compound & symmetry & system & theory & calculated band gap [eV] \\
\hline
Ba$_{3}$SrIr$_{2}$O$_{8}$ & Amm2 & - & DFT-r2SCAN & 0.00 \\
BiSnF$_{7}$ & P2$_{1}$/c & - & DFT-HSE06 & 5.48 \\
BaMg$_{2}$Ag$_{4}$ & I4/mmm & - & DFT-HSE06 & 0.00 \\
Ba$_{2}$AgAuP$_{2}$ & P-6m2 & - & DFT-HSE06 & 0.12 \\
Ti$_{6}$CuGa$_{2}$ & P-62m & - & DFT-r2SCAN & 0.00 \\
Gd$_{2}$Pd$_{2}$Cd & P4/mbm & - & DFT-r2SCAN & 0.00 \\
BaMgZnGa$_{2}$ & F222 & - & DFT-HSE06 & 0.00 \\
CoCuCr$_{2}$O$_{8}$ & C2/m & - & DFT-HSE06 & 1.06 \\
CsCoVF$_{6}$ & P-1 & - & r2SCAN+U & 1.88 \\
Cs2CuVTe4 & Fddd & - & DFT-HSE06 & 1.11 \\
TaNbPt$_{2}$S$_{6}$Se$_{2}$ & Cm & - & SCAN+rVV10 & 0.00 \\
CdGaAlSe4 & I-4 & - & DFT-HSE06 & 2.67 \\
Ir$_{8}$SbAs$_{23}$ & Pm & - & DFT-HSE06 & 0.70 \\
Pb$_{5}$C$_{4}$Ge & Cm & - & SG4 & 0.00 \\
ClF3 & Pnma & - & r2SCAN+rVV10 & 3.22 \\
K$_{6}$TeO$_{6}$ & R-3 & - & DFT-HSE06 & 3.35 \\
Ra3Fe2O6 & I4/mmm & - & DFT-HSE06 & 2.95 \\
LaPtSbO$_{6}$ & P312 & - & TM & 2.50 \\
Ba$_{2}$GaSn & Amm2 & - & DFT-HSE06 & 0.00 \\
Ca3Cu2Sn3 & C2/m & - & DFT-r2SCAN & 0.00 \\
EuAu$_{3}$Ga & I4mm & - & DFT-PBEsol & 0.00 \\
RhSbS & P2$_{1}$3 & - & DFT-HSE06 & 1.50 \\
Hf$_{2}$Fe & Fd-3m & - & DFT-r2SCAN & 0.00 \\
LiPaNSe & R-3m & - & DFT-r2SCAN & 0.55 \\
Al$_{2}$SiS & I-42d & +2% uniaxial strain along [100] & DFT-r2SCAN & 1.42 \\
Ti$_{2}$ZnAl & P4/mmm & - & DFT (LDA) & 0.00 \\
Gd$_{2}$Mn$_{2}$O$_{7}$ & Cmc2$_{1}$ & - & r2SCAN+U & 0.70 \\
NbBr$_{2}$Cl$_{2}$ & Immm & - & DFT-HSE06 & 2.02 \\
Ba$_{3}$AuI$_{5}$ & P-6m2 & - & DFT-HSE06 & 2.67 \\
RbK3Ta4O12 & P4/mmm & - & DFT-r2SCAN & 2.61 \\
NiCo$_{2}$CuSn$_{4}$ & C2/m & on the lattice of NiAu2CuSn4 & SG4 & 0.00 \\
MgPd$_{5}$Ga$_{2}$ & I4/mmm & - & r2SCAN+rVV10 & 0.00 \\